## Te4 Y2 Zr1 (#12)
r²SCAN+rVV10 results
E above hull: 80 meV per atom
E_coh: 4.96 eV/atom
density of states at the Fermi level: 0.18 per eV per atom
band value of the electronic specific heat coefficient: 3.01 mJ/(mol K²)
crystallographic density Dx: 5.95 g/cm³
formation enthalpy with spin-orbit coupling: -1.422 eV/atom

## RhF4 (P21/c)
r²SCAN+rVV10 results
vibrational entropy S_vib at T = 50 K: 9.0 J/(mol K)
vibrational entropy S_vib at T = 100 K: 30.5 J/(mol K)
vibrational entropy S_vib at T = 200 K: 74.5 J/(mol K)
vibrational entropy S_vib at T = 298 K: 111.0 J/(mol K)
vibrational entropy S_vib at T = 600 K: 187.5 J/(mol K)
vibrational entropy S_vib at T = 1000 K: 248.5 J/(mol K)

## CrFeAl2 (Fm-3m)
DFT-r2SCAN results
E above hull: 52 meV per atom
E_coh: 4.02 eV/atom
density of states at the Fermi level: 0.44 per eV per atom
band value of the electronic specific heat coefficient: 4.12 mJ/(mol K²)
crystallographic density Dx: 5.23 g/cm³

## ordered Ta₀.₅Nb₀.₅ (#65)
DFT-r2SCAN results
lowest zone-center optical phonon frequency (negative if imaginary): 115.0 cm⁻¹
directionally averaged linear coefficient of thermal expansion (CTE) at room temperature: 7.202 ppm/°C
Grüneisen parameter at room temperature: 1.773
constant-pressure heat capacity at room temperature: 25.27 J/(mol K)
entropy at 298.15 K: 38.89 J/(mol K)